- MgH2 (space group Pbca): r2SCAN meta-GGA second-order elastic constant C11 110 GPa, second-order elastic constant C12 12.3 GPa, second-order elastic constant C13 20.4 GPa, second-order elastic constant C22 113 GPa, second-order elastic constant C23 37.5 GPa, second-order elastic constant C33 132 GPa
- La2MnRh3As4 (space group P-4m2): r2SCAN meta-GGA magnitude of the Mn quadrupole coupling constant 2.19 MHz, highest-frequency Mn NQR line 0.587 MHz
- Zr6CN2 (space group P-31m), (2-1-12) surface: r2SCAN meta-GGA surface energy 1.8 J m⁻²
- RuB2(001) on top of BiGaO3(010): r2SCAN+rVV10 (remark: this method failed a lab check: work of separation) separation work 0.98 J m⁻²
- Rb2YScS4 (11-20) surface (space group P-3m1), 3.9 Å thick film: HISS E_vac − E_VBM 6.1 eV
- Cu3GeO4 (space group Pmn2_1): r2SCAN meta-GGA r.m.s. amplitude of vibration of copper parallel to the a axis at 298 K 0.101 angstrom, u_rms(Cu) along b at 298 K 0.099 angstrom, √⟨u_c²⟩ of Cu at 298 K 0.144 angstrom, r.m.s. amplitude of vibration of germanium parallel to the a axis at 298 K 0.074 angstrom, u_rms(Ge) along b at 298 K 0.075 angstrom, √⟨u_c²⟩ of Ge at 298 K 0.106 angstrom
- 29.9In2O3–27.6Ga2O3–42.5SnO2 glass (mol%): r2SCAN+rVV10 (remark: a learned potential made the glass) density 6.32 g cm⁻³
- NbSn2PtSe8 (space group P2/m): HSE06+D3(BJ) calculated E_g 0.0 eV
- Cu3TaSe4(110) on top of K2Te(110): r2SCAN+rVV10 separation work 0.972 J m⁻², shortest distance across the interface 2.47 angstrom, interface dipole barrier 0.672 eV
- TaCu3Zn2 (space group P4/mmm): HSE06 hybrid DFT DOS within ~0.4 eV of E_F 0.338 states/eV per atom
- a-Sc0.6Y0.4O1.5 deposited on GaN: r2SCAN with hybrid band edges (remark: a learned potential made the glass; this method failed a lab check: barrier for electrons) conduction band offset (Sc0.6Y0.4O1.5 relative to GaN) 1.494 eV
- Mg5Ga2 (space group Ibam): r2SCAN meta-GGA total e–ph coupling constant 0.40, relative contribution of the three lowest phonon branches to λ 18 %, SC transition temperature (Tc) 0.26 K, superconducting critical temperature T_c (anisotropic calculation) 0.29 K, T_c^McMillan 0.30 K, superconducting transition temperature from the Allen–Dynes formula 0.31 K
- Mn2F7 (space group C2/c): r2SCAN+U+rVV10 mean atomic volume 12 A^3/atom
- Cu6Ag2Ge (space group Imm2): r2SCAN meta-GGA DOS within ~0.4 eV of E_F 0.281 states/eV per atom, highest Gamma-point phonon wavenumber of the calculated cell 208.8 cm^-1, ΔH_mix relative to Cu8Ge (I4/mmm) and Ag8Ge (I4/mmm) 82.84 meV per atom
- Fe3Ir (space group Pm-3n): r2SCAN meta-GGA (remark: without LO-TO splitting) highest phonon wavenumber at q = 0 (without LO–TO splitting) 340 cm^-1
- Rb4OI (space group P4/nmm): r2SCAN+rVV10 energy cost of exfoliation per unit area (ΔE_exf) 14.2 meV/Å^2, E_exf (no vdW term) 11.06 meV/Å^2
- Tl2CrO4 (space group Pnma): r2SCAN meta-GGA main component V_zz of the EFG tensor at Cr 1.10 ×10²¹ V/m², quadrupole asymmetry parameter for chromium 0.33, magnitude of the Cr quadrupole coupling constant 4.00 MHz, highest-frequency Cr NQR line 2.04 MHz
- PtGa3 (space group Cmcm): r2SCAN meta-GGA shear modulus 39.0 GPa, E-modulus 105 GPa, lateral contraction ratio ν 0.35, density 10.1 g cm⁻³, B 114 GPa, A^U 2.1
- Zr33.33O66.67 glass, substitutional Ga impurity at the Zr site, arithmetic mean over sites: HSE06 hybrid DFT (remark: this method failed its lab check; a learned potential made the glass) acceptor level (-1/0) above E_v 0.99 eV, acceptor level (-1/0) below E_c 4.22 eV, double acceptor level (-2/-1) above E_v 4.88 eV, double acceptor level (-2/-1) below E_c 0.32 eV, triple acceptor level (-3/-2) above E_v 4.26 eV, triple acceptor level (-3/-2) below E_c 0.95 eV
- NbMoAl6 (space group C2/m), substitutional Ta impurity at the Nb site, 1 of 4 replaced: r2SCAN meta-GGA lattice parameter a 9.221 angstrom, b 3.885 angstrom, unit cell dimension c 7.503 angstrom, average of the 12 shortest interatomic distances from the doping site 2.809 angstrom, relative change in mean atomic volume -0.068 %
- CdZn3S2Te2 (space group R3m): DFT (PBEsol) formation enthalpy -0.5 eV per atom
- C15 CaPd2 (space group Fd-3m), (100) surface, ending in half a plane of Ca over 2 Pd: r2SCAN meta-GGA WF 3.4 eV
- Ca2Ru5Ga9 (space group I4/mmm): r2SCAN meta-GGA Ru 4d orbital occupancy per atom 7.5, band center ε_4d − E_F of occupied Ru states -2.16 eV, Ga 4s orbital occupancy per atom 1.1, band center ε_4s − E_F of occupied Ga states -6.91 eV, Ga 4p orbital occupancy per atom 2.2, band center ε_4p − E_F of occupied Ga states -3.53 eV
- CoAg2Ni6Cu6 (space group Fmm2): PBEsol+DMFT max. long-lived d moment (PM state) 1.563 μB, largest equal-time local magnetic moment of any d shell 1.820 μB